{"compound": "TmMnO3", "space_group": "Pnma", "method": "r2SCAN+U", "bulk elastic modulus [GPa]": 183}
{"compound": "Sc2NiSbO6", "space_group": "I212121", "method": "r2SCAN+U+rVV10", "theoretical density [g/cm³]": 5.07, "decomposition energy (negative if stable) [meV per atom]": 117}
{"compound": "Ti2PdS6", "space_group": "P-1", "system": "T = 600 K", "method": "r2SCAN+rVV10", "a-axis lattice thermal conductivity of a single 100 nm grain [W m-1 K-1]": 6.3, "lattice thermal conductivity along the b axis within a single 100 nm grain [W m-1 K-1]": 0.97, "κ_L ∥ c (within one 100 nm grain) [W m-1 K-1]": 2.3}
{"compound": "MgPt7Ge2Bi2", "space_group": "I4/mmm", "method": "r2SCAN meta-GGA", "ε″ (interband, 3 eV)": 12, "ε″ (interband, 5 eV)": 5.7}
{"compound": "Rb6Pd3Br4Cl8", "space_group": "Amm2", "method": "r2SCAN+rVV10", "E_hull [meV per atom]": 1, "E_coh [eV atom⁻¹]": 3.21, "theoretical density [g/cm³]": 3.48}
{"compound": "In3Fe2Y12", "space_group": "I4/mmm", "method": "r2SCAN meta-GGA", "bulk elastic modulus [GPa]": 50}
{"compound": "TaHfSe3Te", "space_group": "Pm", "method": "r2SCAN+rVV10", "atomic volume [A^3/atom]": 24.7}
{"compound": "CaBa3I8", "space_group": "Cm", "method": "r2SCAN+rVV10", "EFG tensor eigenvalue V_zz for Ca [×10²¹ V/m²]": 0.46, "EFG asymmetry (Ca)": 0.73, "size of the Ca NMR quadrupolar coupling C_Q [MHz]": 0.453, "highest Ca NQR frequency [MHz]": 0.092}